orthorhombic BeZnTe2 [Pmc21, no. 26] by r2SCAN meta-GGA => volume of the conventional unit cell (Z = 2) 204.0 Å³, volume per atom 25.50 Å³
monoclinic Co2Ag2CuRu [C2/m, no. 12] by MACE-MPA-0 (machine-learned potential) => volume of the conventional unit cell (24 atoms) 343.7 Å³